Computed values

Task: estimate the r2SCAN+rVV10 with HSE06 band edges result for NaNO3 (0001) covered by SiO2 (101) (I-42d).
Answer: valence offset (film less substrate) -1.67 eV and conduction offset (film less substrate) 1.02 eV

Task: estimate the r²SCAN result for BaH6Pd (R-3m) (cell parameters taken from SrPdH6).
Answer: lowest optical phonon at the zone centre (negative if imaginary) 111.2 cm⁻¹

Q: What does r2SCAN with HSE06 band edges give for the point defect Vac_Y in hexagonal O3Y2 (P-3m1) (remark: further charges may be stable)?
A: The unpaired electrons (charge +2) is 1, the unpaired electrons (charge +1) is 0.00, the unpaired electrons (charge -1) is 0.00 and the unpaired electrons (charge -3) is 0.00.

Q: What does r²SCAN give for Ca3Ga4Rh2 (C2/m)?
A: The states at the Fermi level is 0.39 per eV per atom.